ordered K0.5Rb0.5BrF (space group I4mm) | GGA-PBEsol | cell volume (12 atoms) 299.2 Å³